Calculated properties

V5SiC2 (space group I4/mcm, no. 140)
functional: DFT (r2SCAN)
L* value: 79
color coordinate a*: 0.00
CIELAB yellow-blue coordinate b*: 6
colour coordinate C* (CIELAB): 6

SrAu4In2Al (space group R-3m, no. 166)
functional: DFT (r2SCAN)
L* value: 86
color coordinate a*: 0.00
CIELAB yellow-blue coordinate b*: -3
colour coordinate C* (CIELAB): 3

Pd4SnB (space group Cmc2_1, no. 36)
functional: DFT (r2SCAN)
L* value: 78
color coordinate a*: 1
CIELAB yellow-blue coordinate b*: 8
colour coordinate C* (CIELAB): 8

Ba5Ag6 (space group Cmmm, no. 65)
functional: DFT (r2SCAN)
L* value: 80
color coordinate a*: -2
CIELAB yellow-blue coordinate b*: 7
colour coordinate C* (CIELAB): 8

NiPdAg (space group P4/nmm, no. 129)
functional: DFT (r2SCAN)
L* value: 84
color coordinate a*: 0.00
CIELAB yellow-blue coordinate b*: 2
colour coordinate C* (CIELAB): 2

MgIr2Si (space group P4/mmm)
functional: DFT (r2SCAN)
L* value: 74
color coordinate a*: 0.00
CIELAB yellow-blue coordinate b*: 5
colour coordinate C* (CIELAB): 5

Mg2NiSn (space group P63/mmc)
functional: DFT (r2SCAN)
L* value: 79
color coordinate a*: 2
CIELAB yellow-blue coordinate b*: -5
colour coordinate C* (CIELAB): 6

ScAu2Ga (space group P6_3/mmc, no. 194)
functional: DFT (r2SCAN)
L* value: 72
color coordinate a*: 2
CIELAB yellow-blue coordinate b*: -6
colour coordinate C* (CIELAB): 6

SrIn2Sn2 (space group I4/mmm, no. 139)
functional: DFT (r2SCAN)
L* value: 81
color coordinate a*: 1
CIELAB yellow-blue coordinate b*: -5
colour coordinate C* (CIELAB): 6

Hf4CoCu (space group P4/mmm)
functional: DFT (r2SCAN)
L* value: 78
color coordinate a*: 1
CIELAB yellow-blue coordinate b*: 1
colour coordinate C* (CIELAB): 1

CaLa3Y3Se8 (space group R-3m, no. 166)
functional: r2SCAN+rVV10
L* value: 39
color coordinate a*: 7
CIELAB yellow-blue coordinate b*: -3
colour coordinate C* (CIELAB): 7

PdPtAu2 (space group R3m, no. 160)
functional: DFT (r2SCAN)
L* value: 84
color coordinate a*: -1
CIELAB yellow-blue coordinate b*: 4
colour coordinate C* (CIELAB): 5

Ca2Pd3Ge (space group R-3m, no. 166)
functional: DFT (r2SCAN)
L* value: 83
color coordinate a*: -2
CIELAB yellow-blue coordinate b*: 10
colour coordinate C* (CIELAB): 10

Lu2Sc3S6 (space group C2/m, no. 12)
functional: DFT (r2SCAN)
L* value: 40
color coordinate a*: 25
CIELAB yellow-blue coordinate b*: 1
colour coordinate C* (CIELAB): 26

LaAu2GeSi (space group I4mm, no. 107)
functional: DFT (r2SCAN)
L* value: 78
color coordinate a*: -2
CIELAB yellow-blue coordinate b*: 1
colour coordinate C* (CIELAB): 2

ScMg2CSb (space group P4/mmm, no. 123)
functional: DFT (r2SCAN)
L* value: 73
color coordinate a*: -1
CIELAB yellow-blue coordinate b*: -3
colour coordinate C* (CIELAB): 3